Within HSE06, F$_{6}$LiPdZn (P4$_{2}$nm) is found to have a computed min. direct gap of 2.37 eV.
Within r²SCAN+rVV10, ClCuP (R-3m) is found to have an E above hull of 0.0 meV/atom, a cohesive energy (E$_{coh}$) of 3.50 eV/atom and a theoretical density of 3.88 g/cm^3.
CN$_{3}$NbTa$_{3}$ (Pm) was studied in PET-OMAD-S (machine-learned potential), where its lowest optical phonon frequency at Γ (imaginary shown as negative) equals 140.6 1/cm.
NbCoRuIn (F-43m) was studied in r2SCAN, where its bare intraband plasma frequency ħω_p equals 2.69 eV, its lowest bulk plasmon energy equals 14.59 eV, its solar-weighted absorptance of an optically thick sample equals 47 %, its luminous transmittance of a 10 nm thick film equals 14 % and its mean interband ε″ (800–2500 nm) equals 21.
Within r2SCAN, KBePO4 (Pna21) (at 300 K) is found to have a third- to second-order force ratio F$_{3}$/F$_{2}$ in percent at classical thermal displacements of 15.
A Sc-on-Hf substitution ($\mathrm{Sc_{Hf}}$) in Hf$_{2}$LiNa$_{3}$S$_{6}$ (C2/m) was studied in r²SCAN, against HSE06's band edges, where its E$_{C}$ − E$_{D}$ equals 2.37 eV, its E$_{A}$ − E$_{V}$ equals 0.61 eV and its ionization energy of the deepest defect level, measured from the nearer band edge equals 0.61 eV.
Within r2SCAN, Bi$_{2}$InO$_{5}$ (Pnma) is found to have a bare plasma frequency ω$_{pl}$ of 2.03 eV, a Fermi-surface rms average of v$_{F}$ of 3.51 ×10⁵ m/s, a product of resistivity and mean free path of 48.7 ×10⁻¹⁶ Ω m², a ħω_p,min of 0.16 eV, a maximum plasma frequency of 2.92 eV and a ρλ along the most favorable axis of 24.6 ×10⁻¹⁶ Ω m².
Cr$_{2}$Ge$_{5}$Zr$_{4}$ (Ibam) was studied in r2SCAN, where its electric field gradient V$_{zz}$ at Cr equals 2.13 ×10²¹ V/m², its EFG asymmetry parameter η at the Cr site equals 0.29, its unsigned quadrupole coupling constant (QCC) of Cr equals 7.73 MHz and its highest nuclear quadrupole resonance frequency of chromium equals 3.92 MHz.